{"compound": "Pb₂Cd₂SSe₃", "space_group": "Pm", "system": "shear strain of +3.6% between the [001] and [010] directions", "method": "rev-vdW-DF2", "energy relative to the unstrained cell [meV/atom]": 2.382, "shear stress [GPa]": 0.810}
{"compound": "Pt₄Ag₂InGa", "space_group": "P4/mmm", "method": "LDA", "density of states within about 0.4 eV of the Fermi level [states/eV per atom]": 0.288}
{"compound": "SrRh₂", "space_group": "P6₃/mmc", "method": "r²SCAN", "plasma frequency [eV]": 4.01, "rms Fermi velocity [×10⁵ m/s]": 4.16, "resistivity times mean free path [×10⁻¹⁶ Ω m²]": 13.7, "lowest plasma frequency [eV]": 3.11, "highest plasma frequency [eV]": 4.40, "resistivity times mean free path along best axis [×10⁻¹⁶ Ω m²]": 12.1}
{"compound": "BaSr2RuO6", "space_group": "P21/c", "method": "r²SCAN", "shear modulus [GPa]": 35.2, "Young's modulus [GPa]": 94.2, "Poisson ratio": 0.34, "density [g/cm³]": 5.47, "hydrostatic bulk modulus [GPa]": 95.0, "universal anisotropy index": 0.62}
{"compound": "Y₂NiPd₃Al₄", "space_group": "P-4m2", "method": "r²SCAN", "width of hyperbolic range [eV]": 0.00, "mean interband ε2 from 800 to 2500 nm": 30}
{"compound": "Ca2InVO6", "space_group": "P21/c", "system": "at 300 K", "method": "r²SCAN", "frequency below which heat is carried in 100 nm grains (50%) [cm-1]": 85, "frequency below which heat is carried in 100 nm grains (90%) [cm-1]": 250}
{"compound": "La₃AgSiSe₇", "space_group": "P6₃", "system": "Al at the Si position, defect formation energy minimized over growth conditions", "method": "r2SCAN with HSE06 band edges", "remark": "further charges may be stable", "formation energy with Fermi level at valence band top (charge +1) [eV]": 0.70, "formation energy with Fermi level at valence band top (charge 0) [eV]": 0.60, "formation energy with Fermi level at valence band top (charge -1) [eV]": 0.82}
{"compound": "RbTeS3", "space_group": "P-1", "method": "r2SCAN+rVV10 shifted to the HSE06 gap", "refractive index at 589 nm (at 22° from b)": 2.30, "refractive index at 589 nm (at 23° from a)": 2.92, "refractive index at 589 nm (at 45° from c)": 3.15}
{"compound": "KInPaCl₆", "space_group": "P-31c", "method": "r2SCAN+rVV10", "quadrupole coupling size (In) [MHz]": 38.4, "highest NQR line (In) [MHz]": 6.39, "field gradient Vzz (Cl) [×10²¹ V/m²]": 3.73, "field gradient's asymmetry (Cl)": 0.61, "quadrupole coupling size (Cl) [MHz]": 7.37, "highest NQR line (Cl) [MHz]": 3.90}
{"compound": "K3SnIrCl8", "space_group": "Pmn21", "method": "r2SCAN+rVV10", "field gradient Vzz (Sn) [×10²¹ V/m²]": -29.9, "field gradient's asymmetry (Sn)": 0.13}
{"compound": "Fr₂RbBiCl₆", "space_group": "P2₁/c", "method": "r2SCAN+rVV10", "mean Bader charge (Fr) [e]": 0.89, "mean Bader charge (Rb) [e]": 0.86, "mean Bader charge (Bi) [e]": 1.77, "mean Bader charge (Cl) [e]": -0.73}
{"compound": "Fm-3m LaN(100) on Pm-3m BaSnO3(100)", "method": "r2SCAN+rVV10 with HSE06 band edges", "valence offset (film less substrate) [eV]": 2.10, "conduction offset (film less substrate) [eV]": 0.158}
{"compound": "CoRh2Al8", "space_group": "Immm", "method": "r²SCAN", "electrons per atom (filled shells, Co 3d)": 8.1, "band centre from the Fermi level (filled shells, Co 3d) [eV]": -1.81, "electrons per atom (filled shells, Rh 4d)": 8.5, "band centre from the Fermi level (filled shells, Rh 4d) [eV]": -3.51, "electrons per atom (filled shells, Al 3p)": 2.1, "band centre from the Fermi level (filled shells, Al 3p) [eV]": -4.47}
{"compound": "SrMnWO₆", "space_group": "Pmmm", "method": "r2SCAN+U", "largest atomic moment [μB]": 2.48, "magnetisation [T]": 0.00, "lead of parallel spins over the best other order [meV per magnetic atom]": -78}
{"compound": "γ-TaNO", "system": "under biaxial strain of -2.4% in the (001) plane", "method": "HSE06+BSE", "binding energy of the lowest direct exciton [eV]": 0.288, "energy of the lowest bright exciton [eV]": 3.385, "refractive index at 589 nm with excitons": 2.719}
{"compound": "Na2ErYS4", "space_group": "P2/m", "method": "r²SCAN", "volume [Å³ per atom]": 22}
{"compound": "Mg₂GaCr₃S₈", "space_group": "R-3m", "method": "r²SCAN", "bulk over shear modulus": 2.38, "longitudinal sound speed [km/s]": 6.38, "transverse sound speed [km/s]": 3.31, "mean sound speed [km/s]": 3.70, "Debye temperature [K]": 413, "minimum lattice thermal conductivity [W/(m K)]": 1.0}
{"compound": "Sc₄GaPSe₂", "space_group": "P2/m", "method": "r²SCAN", "mean Bader basin volume (Sc) [Å³]": 11.4, "mean Bader basin volume (Ga) [Å³]": 29.1, "mean Bader basin volume (P) [Å³]": 28.4, "mean Bader basin volume (Se) [Å³]": 29.4}
{"compound": "Ca₂YGa₈(010) surface", "space_group": "Immm", "system": "Ca₂YGa₈ termination above Ca₂YGa₈", "method": "r²SCAN", "work function [eV]": 3.6}
{"compound": "CaIn₂SiO₆", "space_group": "Cc", "system": "under biaxial strain of -2.4% in the (001) plane", "method": "HSE06", "computed smallest direct gap [eV]": 3.914}
{"compound": "Sb(0001) (R-3m) on a TmTl(110) (Pm-3m) substrate", "method": "r2SCAN+rVV10", "work of separation [J/m²]": 0.95, "shortest distance across [Å]": 3.01, "contact potential [eV]": 0.22}
{"compound": "Na₄CaBi₂", "space_group": "R-3m", "method": "an independent-particle absorption spectrum (r2SCAN, shifted to HSE06+D3's gap)", "computed height of the onset of absorption above the band gap [eV]": 0.27}
{"compound": "Na3Ac2UTe6", "space_group": "C2/m", "method": "r2SCAN+rVV10", "energy above hull [meV/atom]": 6, "cohesive energy [eV/atom]": 4.16, "density [g/cm³]": 6.00, "formation energy with spin-orbit coupling [eV/atom]": -1.463}
{"compound": "HfLiNi", "space_group": "I4mm", "method": "AM05", "formation energy [eV per atom]": 0.0}